- orthorhombic CoMo₃ [Immm], +1% strain along the [001] axis, no transverse cell relaxation: PBEsol+DMFT γel 26.012 mJ/(mol K²)
- epsilon-TiH₂ [I4/mmm]: r²SCAN, harmonic edge wavenumber ratio ν_high/ν_low for the first gap in the r2SCAN lattice vibration spectrum (1 in the absence of a gap) 3.03, r2SCAN-calculated energy of zero-point motion 170.1 meV/atom, r2SCAN vibrational entropy at 298 K 26.4 J/(mol K) [experiment: standard entropy 29.7 J/(mol K) (298.15 K)]
- orthorhombic Ba₂TaOS₃ [Immm]: r²SCAN ΔE_hull 74 meV/atom, crystal binding energy relative to isolated atoms 5.65 eV/atom, D(EF) 0.18 per eV per atom, band-structure Sommerfeld coefficient γ_band 3.01 mJ/(mol K²), crystallographic density Dx 5.85 g/cm³, formation energy with SOC -2.255 eV/atom
- hexagonal Cu₃Si [P6₃/mmc]: r²SCAN, quasi-harmonic to first order, at constant pressure, with the electrons' part, if any heat capacity at constant pressure at 300 K (r2SCAN) 97.2 J/(mol K)
- hexagonal Hf₆RhAl₂ [P6̄2m]: r²SCAN ΔE_hull 0.0 meV/atom, crystal binding energy relative to isolated atoms 6.09 eV/atom, D(EF) 0.89 per eV per atom, band-structure Sommerfeld coefficient γ_band 18.81 mJ/(mol K²), crystallographic density Dx 11.37 g/cm³, formation energy with SOC -0.455 eV/atom
- cubic Th [Fm3̄m]: r²SCAN relative spread of the superconducting gap 33 %, London length λL 35 nm, superconducting coherence length 380 nm, phonon-enhanced Sommerfeld coefficient 4.6 mJ/(K² mol of formula units), N(EF) for both spins 1.20 per eV per atom, plasma frequency 7.3 eV [experiment: Sommerfeld coefficient 4.32 mJ/(mol K²) (α, A1)]
- monoclinic MnIr₃ [C2/m]: r²SCAN ΔE_hull 28 meV/atom, crystal binding energy relative to isolated atoms 6.38 eV/atom, D(EF) 0.68 per eV per atom, band-structure Sommerfeld coefficient γ_band 6.44 mJ/(mol K²), crystallographic density Dx 18.7 g/cm³, formation energy with SOC -0.229 eV/atom
- orthorhombic Y₆Zn₅Si [Cmmm]: r²SCAN ΔE_hull 42 meV/atom, crystal binding energy relative to isolated atoms 3.51 eV/atom, D(EF) 0.80 per eV per atom, band-structure Sommerfeld coefficient γ_band 22.6 mJ/(mol K²), crystallographic density Dx 5.49 g/cm³
- trigonal CoAu₅In₂Bi₂ [P3m1], pressurized to 0.5 GPa: PBEsol+DMFT γel 13.54 mJ/(mol K²)
- rhombohedral Y₄Ru₂Ag [R3̄m]: PBEsol+DMFT γel 9.240 mJ/(mol K²)
- NiAuSn2 [P-3m1]: PBEsol+DMFT γel 4.724 mJ/(mol K²)
- monoclinic Na₂ZnGeO₄ [Pc]: r²SCAN vibrational entropy at 50 K 12.8 J/(mol K), vibrational entropy at 100 K 46.4 J/(mol K), vibrational entropy at 200 K 116.0 J/(mol K), vibrational entropy at 298 K 173.6 J/(mol K), vibrational entropy at 600 K 294.4 J/(mol K), vibrational entropy at 1000 K 392.0 J/(mol K)